First-principles data

- TaCoPtAl [F-43m]: PBEsol+DMFT electronic heat capacity coefficient γ 23.160 mJ/(mol K²)
- TaCrP [Pnma]: DFT (r2SCAN) isochoric heat capacity (50 K) 11.4 J/(mol K), isochoric heat capacity (100 K) 32.1 J/(mol K), isochoric heat capacity (200 K) 55.8 J/(mol K), isochoric heat capacity (298 K) 64.8 J/(mol K), isochoric heat capacity (600 K) 72.0 J/(mol K), isochoric heat capacity (1000 K) 73.8 J/(mol K)
- Pt7Ni [Fm-3m]: PBEsol+DMFT electronic heat capacity coefficient γ 32.320 mJ/(mol K²)
- MgMn2C [P6_3/mmc]: DFT (r2SCAN) energy above hull 56 meV/atom, cohesive energy 3.95 eV/atom, states at Fermi level 0.42 per eV per atom, unenhanced Sommerfeld coefficient 4.00 mJ/(mol K²), density 4.73 g/cm³